First-principles data

Calculations on Mg4PbSe5 (Imm2, #44) with MACE-MPA-0 (machine-learned potential) yield an energy of formation of -1.07 eV per atom.

Calculations on In3Sn2GeSb3 (R3, #146) with revTPSS (remark: doubtful: it includes the strain energy of another functional's geometry) yield an energy of formation of 0.01 eV per atom.

Calculations on Pb4SnS4Se (R3m, #160) with LDA yield an energy of formation of -0.58 eV per atom.

Calculations on Rb6Te2O9 (C2/c, #15) with r²SCAN yield an energy of formation of -1.56 eV per atom.

With MS-B86bl, we obtain for MnCo2In3 (P4/mmm, #123) (remark: doubtful: it includes the strain energy of another functional's geometry) an energy of formation of 0.13 eV per atom.

With r²SCAN, we obtain for Rb2NdAs5O15 (Cc, #9) an energy of formation of -1.74 eV per atom.

With MACE-MPA-0 (machine-learned potential), we obtain for Li2SrOsO6 (Fm-3m) an energy of formation of -1.58 eV per atom.

With PBE0, we obtain for bixbyite lanthanum(III) oxide an energy of formation of -3.57 eV per atom. In the lab, La2O3 (P-3m1) shows a formation enthalpy of -428.5 kcal/mol (298 K).

Calculations on HfMnAu4 (P4/mmm, #123) with LDA (remark: doubtful: it includes the strain energy of another functional's geometry) yield an energy of formation of -0.24 eV per atom.

Calculations on CuPtSbO6 (P-31c, #163) with r²SCAN yield an energy of formation of -0.87 eV per atom.

With r²SCAN, we obtain for Li2SrO2 (Pnma) an energy of formation of -2.29 eV per atom.

Calculations on CuHg2AlSeS3 (Cm, #8) with r²SCAN yield an energy of formation of -0.57 eV per atom.